Simulation summary

Task: estimate the r2SCAN result for a dilute As impurity in Ti₅TaN₆ [C2/m].
Answer: heat of solution of As on N's site 3.52 eV, heat of solution of As on N's site at saturation 4.40 eV and change of volume by one atom of As on N's site 14.7 Å³